YAgAs (P6₃/mmc); HSE06; unit cell volume 125.4 Å³; number of formula units Z 2; volume per atom 20.91 Å³
RbLaO2 (R-3m); PBEsol; unit cell volume (hexagonal axes, 12 atoms) 231.5 Å³
K₂NaBi (P6₃/mmc); PET-OMAD-S (machine-learned potential); unit cell volume (Z = 2) 309.1 Å³
Ge₂Sn₃ (R3m); GFN1-xTB (tight binding); unit cell volume (hexagonal axes) 881.9 Å³; number of formula units Z 6; volume per atom 29.40 Å³